First-principles data

* Mg4Cu2Zn in R-3m: PET-OMAD-S (machine-learned potential) (remark: without LO-TO splitting) top optical phonon 276 cm⁻¹
* HfVW2O10 in Cm: PBEsol+DMFT calculated band gap 0.00 eV
* K2SiCl6 in Fm-3m: r²SCAN+rVV10 shifted to the HSE06 gap onset of direct absorption at 10 per μm 8.03 eV, direct absorption at 589 nm 0.00 per μm, efficiency of an ideal solar cell 0.5 μm thick by direct absorption 0.0 %
* cubic Co₃ScB in Pm-3m, #221: DFT (PBEsol) net moment 0.20 μB per atom
* hexagonal Bi₂NiSc₆ in P-62m, #189: DFT (r2SCAN) plasma frequency 2.13 eV, rms Fermi velocity 2.45 ×10⁵ m/s, resistivity times mean free path 28.2 ×10⁻¹⁶ Ω m², lowest plasma frequency 1.47 eV, highest plasma frequency 3.05 eV, resistivity times mean free path along best axis 14.5 ×10⁻¹⁶ Ω m²
* monoclinic C₅H₄N₂O₂ in P2₁/m, #11, pressurized to 4 GPa: optB88-vdW calculated band gap 2.59 eV
* Na4ZnO3 in Cc, no spin: r²SCAN+U energy of formation -1.51 eV per atom
* hexagonal Bi₂PtTi₆ in P-62m, #189: DFT (r2SCAN) states at Fermi level with spin-orbit coupling 0.63 per eV per atom
* amorphous Si₂N₂O, F-on-O substitution, site-averaged, E_F − E_VBM = 0, reservoirs: F₂ molecules and O₂ molecules: hybrid DFT (HSE06) (remark: this method failed its lab check in oxides; a learned potential made the glass) formation energy (charge +1) -0.86 eV, formation energy (charge 0) 2.18 eV
* Pd₂Ge (10-11) [P-62m] on top of MnF₂ (110) [P4₂/mnm]: r²SCAN+rVV10 (remark: this method failed a lab check: work of separation) work of separation 0.67 J/m²
* hexagonal Mo₃VSe₈ in P-6m2, #187, 300 K: r²SCAN+rVV10 median free path (heat carriers) 110 nm, median speed (heat carriers) 2.8 km/s, median lifetime (heat carriers) 26 ps
* cubic Sc₂SrO₄ in Fd-3m, #227, 600 K: DFT (r2SCAN) frequency below which heat is carried (50%) 78 cm-1, frequency below which heat is carried (90%) 232 cm-1
* tetragonal Sn₄Pd₃NiCa₂ in P-4m2, #115: DFT (r2SCAN) field gradient Vzz (Ca) 0.61 ×10²¹ V/m², field gradient's asymmetry (Ca) 0.13, quadrupole coupling size (Ca) 0.601 MHz, highest NQR line (Ca) 0.129 MHz, field gradient Vzz (Ni) -0.22 ×10²¹ V/m², field gradient's asymmetry (Ni) 0.00
* Mo3P2 in Pnma: DFT (r2SCAN) reflectance (450 nm) 54 %, reflectance (550 nm) 52 %, reflectance (633 nm) 53 %, reflectance (650 nm) 53 %
* monoclinic VGa₂ZnO₆ in C2/c, #15: r²SCAN+U effective density of valence states at 300 K 3.9e+20 per cm³, distance to the next valence band of its spin 0.08 eV, distance to the valence top of the other spin 1.48 eV
* rhombohedral ScInB₂O₆ in R-3, #148: DFT (r2SCAN) highest polar longitudinal frequency 1386 cm-1
* monoclinic Ga₂RuZr in P2₁/m, #11: DFT (r2SCAN) interband ε2 (0.5 eV) 44, interband ε2 (0.75 eV) 40, interband ε2 (1 eV) 35, interband ε2 (1.25 eV) 28, interband ε2 (1.5 eV) 26, interband ε2 (2 eV) 21
* orthorhombic Sn₂RhMg in Cmcm, #63: DFT (r2SCAN) volume 20.3 Å³ per atom
* tetragonal CeSbTe in P4/nmm, #129: r²SCAN+rVV10 bulk modulus 59 GPa
* orthorhombic CuCo₂Sc₆ in Immm, #71: DFT (r2SCAN) shear modulus 28.9 GPa, Young's modulus 76.7 GPa, Poisson ratio 0.33, density 4.37 g/cm³, hydrostatic bulk modulus 74.5 GPa, universal anisotropy index 0.14
* monoclinic Mn₄SrBaO₆ in C2/m, #12: hybrid DFT (HSE06) net moment 1.67 μB per atom
* amorphous Ge26As17Sb13Se44: r²SCAN+rVV10 (remark: a learned potential made the glass) density 4.80 g/cm³
* trigonal Al₄GaFe₇ in P-3m1, #164: PBEsol+DMFT at 600 K with a fixed double counting magnetic ions' share of the states at the poorer edge of the gap by DMFT, taken as 0 if there is no gap or a wide band sets it 0.00 %, mean lasting moment of the Fe atoms by DMFT 1.31 μB
* tetragonal GaInZr₂ in P4/mmm, #123: DFT (r2SCAN) volume 20.3 Å³ per atom